At the DFT-r2SCAN level, Y₂Cu₃AgAl₄ intermetallic in P4̄m2 shows a bulk modulus B of 98 GPa.